Calculated properties

At the r2SCAN meta-GGA level, ordered Y3AuSe1.5S0.5 (space group C2/m) shows an E_above_hull of 32 meV atom⁻¹, an atomisation energy per atom of 5.20 eV per atom, a density of states at the Fermi level of 0.46 per eV per atom, an unrenormalized Sommerfeld coefficient γ0 of 6.42 mJ/(mol K²), a ρ of 6.82 g cm⁻³ and a formation energy E_f calculated with spin–orbit coupling (SOC) of -1.708 eV per atom.

At the r2SCAN meta-GGA level, YAgSeS (space group P21) shows a vibrational entropy S_vib at T = 50 K of 24.4 J/(mol K), a vibrational entropy S_vib at T = 100 K of 62.4 J/(mol K), a vibrational entropy S_vib at T = 200 K of 118.8 J/(mol K), a vibrational entropy S_vib at T = 298 K of 156.0 J/(mol K), a vibrational entropy S_vib at T = 600 K of 224.0 J/(mol K) and a vibrational entropy S_vib at T = 1000 K of 274.4 J/(mol K).

At the r2SCAN+rVV10 level, TlSbH2Cl8 (space group P-1) shows a vibrational entropy S_vib at T = 50 K of 101 J/(mol K), a vibrational entropy S_vib at T = 100 K of 203 J/(mol K), a vibrational entropy S_vib at T = 200 K of 350 J/(mol K), a vibrational entropy S_vib at T = 298 K of 451 J/(mol K), a vibrational entropy S_vib at T = 600 K of 641 J/(mol K) and a vibrational entropy S_vib at T = 1000 K of 785 J/(mol K).

At the r2SCAN meta-GGA level, intermetallic Ba2Au3Sn6 (space group P-62m) shows an E_above_hull of 74 meV atom⁻¹, an atomisation energy per atom of 3.55 eV per atom, a density of states at the Fermi level of 0.33 per eV per atom, an unrenormalized Sommerfeld coefficient γ0 of 8.6 mJ/(mol K²), a ρ of 8.50 g cm⁻³ and a formation energy E_f calculated with spin–orbit coupling (SOC) of -0.478 eV per atom.

According to r2SCAN meta-GGA, Sc2NiCu6 (space group C2/m) has an E_above_hull of 101 meV atom⁻¹, an atomisation energy per atom of 4.16 eV per atom, a density of states at the Fermi level of 0.38 per eV per atom, an unrenormalized Sommerfeld coefficient γ0 of 8.01 mJ/(mol K²) and a ρ of 7.31 g cm⁻³.

According to PBEsol+DMFT, intermetallic Ta2Mn3Ni (space group R-3m) has a Sommerfeld coefficient γ of 11.976 mJ/(mol K²).

According to r2SCAN meta-GGA, L12 NbRu3 (space group Pm-3m) has an E_above_hull of 46 meV atom⁻¹, an atomisation energy per atom of 6.48 eV per atom, a density of states at the Fermi level of 1.03 per eV per atom, an unrenormalized Sommerfeld coefficient γ0 of 9.68 mJ/(mol K²) and a ρ of 11.33 g cm⁻³.

At the r2SCAN meta-GGA level, Ni6SbSe2 (space group I4mm) shows an E_above_hull of 48 meV atom⁻¹, an atomisation energy per atom of 4.12 eV per atom, a density of states at the Fermi level of 0.60 per eV per atom, an unrenormalized Sommerfeld coefficient γ0 of 12.69 mJ/(mol K²), a ρ of 8.38 g cm⁻³ and a formation energy E_f calculated with spin–orbit coupling (SOC) of -0.174 eV per atom.

At the r2SCAN meta-GGA level, intermetallic HfNiAl4 (space group Cmcm) shows an E_above_hull of 93 meV atom⁻¹, an atomisation energy per atom of 4.68 eV per atom, a density of states at the Fermi level of 0.29 per eV per atom, an unrenormalized Sommerfeld coefficient γ0 of 4.14 mJ/(mol K²), a ρ of 6.12 g cm⁻³ and a formation energy E_f calculated with spin–orbit coupling (SOC) of -0.446 eV per atom.

At the r2SCAN meta-GGA level, intermetallic La3Rh2 (space group P-3m1) shows an E_above_hull of 40 meV atom⁻¹, an atomisation energy per atom of 5.20 eV per atom, a density of states at the Fermi level of 0.78 per eV per atom, an unrenormalized Sommerfeld coefficient γ0 of 9.20 mJ/(mol K²) and a ρ of 7.07 g cm⁻³.

At the PET-OMAD-S (machine-learned potential) level, PtPdSi (space group F-43m) shows a softest optical mode frequency at q = 0 (negative if unstable) of 183.6 cm⁻¹, an orientation-averaged linear thermal expansion coefficient αL(300 K) of 9.030 ppm/°C, a Grüneisen parameter at room temperature of 2.120, an isobaric heat capacity Cp at room temperature of 69.66 J/(mol K) and an entropy at 298.15 K of 94.38 J/(mol K).

According to r2SCAN+rVV10, rubidium copper chromium sulfide (Rb2CuCrS4) (space group Fddd) has an E_above_hull of 19 meV atom⁻¹, an atomisation energy per atom of 3.72 eV per atom, a density of states at the Fermi level of 0.49 per eV per atom, an unrenormalized Sommerfeld coefficient γ0 of 9.20 mJ/(mol K²) and a ρ of 3.37 g cm⁻³.

According to r2SCAN meta-GGA, intermetallic LaAg (space group Pnma) has an E_above_hull of 0.0 meV atom⁻¹, an atomisation energy per atom of 3.67 eV per atom, a density of states at the Fermi level of 0.62 per eV per atom, an unrenormalized Sommerfeld coefficient γ0 of 2.92 mJ/(mol K²) and a ρ of 7.15 g cm⁻³. When LaAg (Pm-3m) is measured, the Sommerfeld coefficient is 9.9 mJ/(mol K²).

At the r2SCAN meta-GGA level, intermetallic Mg17CoAl11 (space group Cm) shows an E_above_hull of 46 meV atom⁻¹, an atomisation energy per atom of 2.55 eV per atom, a density of states at the Fermi level of 0.34 per eV per atom, an unrenormalized Sommerfeld coefficient γ0 of 23.2 mJ/(mol K²) and a ρ of 2.29 g cm⁻³.

At the r2SCAN, quasi-harmonic to first order, at constant pressure, with the electrons' part, if any level, Nb3Sb2Te5 (space group I-43m) shows a Cp(300 K) from r2SCAN of 240 J/(mol K).

At the r2SCAN meta-GGA level, niobium iron arsenide (Nb6FeAs2) (space group P-62m) shows an E_above_hull of 65 meV atom⁻¹, an atomisation energy per atom of 5.83 eV per atom, a density of states at the Fermi level of 0.67 per eV per atom, an unrenormalized Sommerfeld coefficient γ0 of 14.22 mJ/(mol K²) and a ρ of 8.50 g cm⁻³.

According to r2SCAN meta-GGA, Pa2AsON (space group P3m1) has an E_above_hull of 0.0 meV atom⁻¹, an atomisation energy per atom of 6.98 eV per atom, a density of states at the Fermi level of 0.23 per eV per atom, an unrenormalized Sommerfeld coefficient γ0 of 2.70 mJ/(mol K²), a ρ of 10.56 g cm⁻³ and a formation energy E_f calculated with spin–orbit coupling (SOC) of -2.357 eV per atom.

According to r2SCAN meta-GGA, Y2Pt4ZnSi3 (space group P-4m2) has an E_above_hull of 0.0 meV atom⁻¹, an atomisation energy per atom of 5.76 eV per atom, a density of states at the Fermi level of 0.44 per eV per atom, an unrenormalized Sommerfeld coefficient γ0 of 10.4 mJ/(mol K²), a ρ of 10.6 g cm⁻³ and a formation energy E_f calculated with spin–orbit coupling (SOC) of -1.104 eV per atom.

According to r2SCAN+rVV10, CoNSe (space group C2/m) has an E_above_hull of 97 meV atom⁻¹, an atomisation energy per atom of 4.28 eV per atom, a density of states at the Fermi level of 0.42 per eV per atom, an unrenormalized Sommerfeld coefficient γ0 of 3.00 mJ/(mol K²) and a ρ of 4.28 g cm⁻³.

At the r2SCAN meta-GGA level, iron nickel antimonide (FeNi12Sb3) (space group P4/mmm) shows an E_above_hull of 41 meV atom⁻¹, an atomisation energy per atom of 4.35 eV per atom, a density of states at the Fermi level of 0.88 per eV per atom, an unrenormalized Sommerfeld coefficient γ0 of 33.1 mJ/(mol K²), a ρ of 9.61 g cm⁻³ and a formation energy E_f calculated with spin–orbit coupling (SOC) of -0.086 eV per atom.

According to r2SCAN meta-GGA, strontium platinum bismuth arsenide (Sr2Pt4BiAs3) (space group P-4m2) has an E_above_hull of 130 meV atom⁻¹, an atomisation energy per atom of 4.45 eV per atom, a density of states at the Fermi level of 0.47 per eV per atom, an unrenormalized Sommerfeld coefficient γ0 of 11.0 mJ/(mol K²), a ρ of 10.8 g cm⁻³ and a formation energy E_f calculated with spin–orbit coupling (SOC) of -0.695 eV per atom.

At the r2SCAN meta-GGA level, VCrAlC (space group P-3m1) shows an E_above_hull of 75 meV atom⁻¹, an atomisation energy per atom of 5.19 eV per atom, a density of states at the Fermi level of 0.66 per eV per atom, an unrenormalized Sommerfeld coefficient γ0 of 6.24 mJ/(mol K²) and a ρ of 5.08 g cm⁻³.

According to r2SCAN meta-GGA, Y2Ru2Al (space group C2/c) has an E_above_hull of 6 meV atom⁻¹, an atomisation energy per atom of 5.38 eV per atom, a density of states at the Fermi level of 0.66 per eV per atom, an unrenormalized Sommerfeld coefficient γ0 of 7.80 mJ/(mol K²) and a ρ of 6.67 g cm⁻³.

According to r2SCAN meta-GGA, intermetallic Rh3Cu7 (space group C2/m) has an E_above_hull of 55 meV atom⁻¹, an atomisation energy per atom of 4.30 eV per atom, a density of states at the Fermi level of 0.94 per eV per atom, an unrenormalized Sommerfeld coefficient γ0 of 22.1 mJ/(mol K²) and a ρ of 10.2 g cm⁻³.